Calculations on Al1 B2 Co5 Ta2 [P4/mbm] with r2SCAN yield a volume of the unit cell (20 atoms) of 217.8 Å³. With PBEsol, we obtain for Al1 Cu1 [P4<sub>2</sub>/mmc] a unit cell volume (Z = 4) of 105.6 Å³ and a volume per atom of 13.19 Å³.